Computed values

Formula & Symmetry & Functional & n_∞ & Clamped-ion dielectric permittivity ε(∞) & Refractive index n (λ = 589 nm) & Long-wavelength birefringence & Δn(589 nm) & Abbe's number \\
\hline
CsPb2CrBr8 & P-1 & r2SCAN+U+rVV10 shifted to the HSE06 gap & 2.08 & 4.32 & 2.17 & 0.082 & 0.099 & 14 \\
Sr(IO3)2 & P-1 & r2SCAN shifted to the HSE06 gap & 1.92 & 3.69 & 1.96 & 0.101 & 0.108 & 30 \\